First-principles data

r²SCAN shifted to the HSE06 gap predicts that CuCoSnS4 [Imma, no. 74] has a refractive index extrapolated to infinite wavelength of 3.32, a high-frequency relative permittivity of 11.0, a real part of the complex refractive index at 589 nm of 4.06, an optical anisotropy Δn in the long-wavelength limit of 0.020, a birefringence (λ = 589 nm) of 0.392 and a direct optical absorption onset E_onset at 1 μm⁻¹ of 1.50 eV.

PET-OMAD-S (machine-learned potential) predicts that La4Se3S5 [P1] has a volume per atom of 23.8 Å3/atom.

G0W0@r²SCAN (with r²SCAN's spin-orbit coupling added) gives Ag2GaBS4 [I-4, no. 82] a calculated G0W0+SOC direct band gap of 3.01 eV and a calculated G0W0+SOC direct–fundamental gap difference of 0.14 eV.

hybrid DFT (HSE06) gives Cs3KMoWO8 [P3m1] a min. optical phonon freq. at Γ (imag. as negative) of 15.79 cm⁻¹.

r²SCAN+rVV10 predicts that LiTl2GeCl5 [Cmc21] has an unsigned quadrupole coupling constant (QCC) of Ge of 30.1 MHz and a Ge NQR frequency ν_NQR (highest line) of 4.99 MHz.

r²SCAN+U+rVV10 predicts that MgInVCl6 [C2, no. 5] has a mean Bader effective charge Q_B of Mg of 1.74 e, a mean Bader effective charge Q_B of In of 0.88 e, a mean Bader effective charge Q_B of V of 1.77 e and a mean Bader effective charge Q_B of Cl of -0.73 e.

PET-MAD-S 1.6 (machine-learned potential) predicts that BaScAuSe3 [P2_1/m, no. 11] has an isotropic shear modulus μ (Hill approximation) of 25.15 GPa, an E_VRH of 64.24 GPa, a Poisson's ratio (Voigt–Reuss–Hill average) of 0.277, a longitudinal wave speed c_L in a polycrystal of 3.526 km s⁻¹, a transverse acoustic velocity v_T in polycrystalline form of 1.958 km s⁻¹ and a θ_D from elastic constants of 219.2 K.

DFT (r2SCAN) gives Ti3WO8 [Immm, no. 71] a density ρ of 5.900 g/cm3, a nearest-neighbor distance averaged over all atoms of 1.960 Å, an a of 5.927 Å, a unit-cell parameter b of 6.528 Å, a c-axis length of 6.626 Å and an average W-site bond length (6 nearest neighbors) of 1.970 Å.